According to r2SCAN, Rh3TiTe6 (space group P-31c) has a largest atomic moment of 0.83 μB, a magnetisation of 0.06 T, a size of the spin polarisation at Fermi level of 72 % and a lead of parallel spins over the best other order of 21 meV per magnetic atom.
At the r2SCAN level, orthorhombic ordered K0.5Na0.5NiF3 (space group Pmc21, orthorhombic) shows a largest atomic moment of 1.68 μB, a magnetisation of 0.00 T and a lead of parallel spins over the best other order of -90 meV per magnetic atom.
According to PBE, trigonal EuGe2 (space group P-3m1, trigonal) has a largest atomic moment of 6.74 μB, a magnetisation of 1.12 T, a size of the spin polarisation at Fermi level of 55 % and a lead of parallel spins over the best other order of 2 meV per magnetic atom.
According to r2SCAN+U, monoclinic Ca2Fe3O8 (space group C2, monoclinic) has a largest atomic moment of 3.91 μB, a magnetisation of 0.00 T and a lead of parallel spins over the best other order of -26 meV per magnetic atom.
According to r2SCAN, Ti3Fe3BP2 (space group P-62m) has a largest atomic moment of 1.88 μB, a magnetisation of 0.15 T, a size of the spin polarisation at Fermi level of 20 % and a lead of parallel spins over the best other order of -92 meV per magnetic atom.
At the HSE06+D3 level, tetragonal ordered K2OsTa0.5Nb0.5O6 (space group I41/amd, tetragonal) shows a largest atomic moment of 1.29 μB, a magnetisation of 0.00 T and a lead of parallel spins over the best other order of -185 meV per magnetic atom.
According to r2SCAN, tetragonal Fe7Rh2Pd3 (space group P-4m2, tetragonal) has a largest atomic moment of 3.53 μB, a magnetisation of 1.74 T, a size of the spin polarisation at Fermi level of 63 % and a lead of parallel spins over the best other order of 43 meV per magnetic atom.
At the r2SCAN level, LiCoO2 (space group P-1) shows a largest atomic moment of 2.29 μB and a magnetisation of 0.00 T.
At the r2SCAN+rVV10 level, monoclinic Mn2ZrN2 (space group C2/m, monoclinic) shows a largest atomic moment of 3.52 μB, a magnetisation of 0.00 T, a size of the spin polarisation at Fermi level of 0.0 % and a lead of parallel spins over the best other order of -226 meV per magnetic atom.
According to r2SCAN+rVV10, tetragonal Y5Bi3 (space group I4/mmm, tetragonal) (remark: the magnetic order is undecided) has a largest atomic moment of 0.30 μB, a magnetisation of 0.05 T, a size of the spin polarisation at Fermi level of 27 % and a lead of parallel spins over the best other order of 0.0 meV per magnetic atom.
At the r2SCAN+U level, monoclinic Na2NiFe2O5 (space group P2/m, monoclinic) (remark: the magnetic order is undecided) shows a largest atomic moment of 4.03 μB, a magnetisation of 0.56 T and a lead of parallel spins over the best other order of -41 meV per magnetic atom.
At the PBE level, tetragonal LuZr2Te2 (space group I4mm, tetragonal) shows a largest atomic moment of 0.53 μB, a magnetisation of 0.00 T, a size of the spin polarisation at Fermi level of 0.0 % and a lead of parallel spins over the best other order of -29 meV per magnetic atom.